First-principles data

When NaFeO₂ in I4̄2d is calculated with r²SCAN+U+rVV10, the ΔE_f is -1.76 eV atom⁻¹. Experimentally, Na2Fe2O4 (phase not stated) has a formation enthalpy of -1330.5 kJ/mol (298 K).